| Compound | Space group | Method | Volume [Å³ per atom] |
|---|---|---|---|
| cesium calcium erbium chloride (CsCaErCl6) | P312, No. 149 | r2SCAN+rVV10 | 34.9 |